Computed values

We ran G0W0@r²SCAN (with r²SCAN's spin-orbit coupling added) on ilmenite-type MgSnO3 in R-3, #148 and found that its calculated minimum direct gap minus fundamental gap from G0W0 with spin-orbit coupling is 0.21 eV.